At the r2SCAN+U level, La<sub>2</sub>CoGeO<sub>6</sub> (P2<sub>1</sub>/c, monoclinic) shows a one-dimensional rms displacement of La atoms at 298 K of 0.071 Å, a one-dimensional rms displacement of Co atoms at 298 K of 0.065 Å, a one-dimensional rms displacement of Ge atoms at 298 K of 0.056 Å and a one-dimensional rms displacement of O atoms at 298 K of 0.083 Å.

According to r²SCAN, Mg<sub>2</sub>WRh<sub>5</sub>B<sub>2</sub> (P4/mbm, tetragonal) has a main component V<sub>zz</sub> of the EFG tensor at Mg of -0.23 ×10²¹ V/m², an EFG asymmetry parameter η at the Mg site of 0.67, an abs(C<sub>Q</sub>) for Mg of 1.13 MHz, a frequency of the uppermost Mg NQR line of 0.315 MHz, a main component V<sub>zz</sub> of the EFG tensor at W of -22.5 ×10²¹ V/m² and an EFG asymmetry parameter η at the W site of 0.00.